First-principles data

trigonal CoCrO4H2 (space group P-3m1) was studied in HSE06, where its calculated band gap equals 3.74 eV.